Computed values

We ran r²SCAN on ZrTaC2 (space group Pmmn) and found that its conventional cell volume (8 atoms) is 96.16 Å³ and its volume per atom is 12.02 Å³. When CaMn₃Ge₄O₁₂ (space group Im-3) is calculated with r²SCAN, the conventional cell volume (Z = 2) is 396.0 Å³. We ran r²SCAN on Zn₂Cd₂Se₂TeS (space group P1) and found that its conventional cell volume is 209.0 Å³ and its number of formula units Z is 1. We ran HSE06 on Sr₃SeTeS (space group C2/m) and found that its conventional cell volume is 766.1 Å³, its number of formula units Z is 4 and its volume per atom is 31.92 Å³. We ran r²SCAN on Au₂In₃Pb (space group Pn-3m) and found that its conventional cell volume (Z = 2) is 300.6 Å³. When La3Ga2 (space group C2/c) is calculated with r²SCAN, the conventional cell volume (20 atoms) is 564.8 Å³. We ran LDA on HoCoNi₂B₂ (space group Cmmm) and found that its conventional cell volume is 123.8 Å³ and its number of atoms in the cell is 12. When GeHf₃O₈ (space group C2/m) is calculated with r²SCAN, the conventional cell volume (Z = 2) is 281.2 Å³ and the volume per atom is 11.72 Å³. We ran r²SCAN+D3(BJ) on MgGeSi₂O₇ (space group C2) and found that its conventional cell volume is 223.8 Å³ and its number of formula units Z is 2. When PtCu2Au5 (space group P4/mmm) is calculated with r²SCAN, the conventional cell volume (8 atoms) is 126.4 Å³. When Hf4CO (space group Imma) is calculated with HSE06, the conventional cell volume (24 atoms) is 379.0 Å³. When La₂GaTe (space group R-3m) is calculated with N12, the conventional cell volume (hexagonal axes, Z = 3) is 376.9 Å³ and the volume per atom is 31.41 Å³. When Li₂SnV₃O₈ (space group Cc) is calculated with r²SCAN+U, the conventional cell volume is 577.9 Å³ and the number of formula units Z is 4. We ran EAM (force field) on NiCu₂ (space group P-62m) and found that its conventional cell volume (9 atoms) is 107.8 Å³. We ran r²SCAN on Ti₄N₃ (space group R-3m) and found that its conventional cell volume (hexagonal axes, Z = 3) is 224.1 Å³. We ran SevenNet-0 (machine-learned potential) on R8 Ge (remark: doubtful) and found that its conventional cell volume (hexagonal axes, 24 atoms) is 524.9 Å³.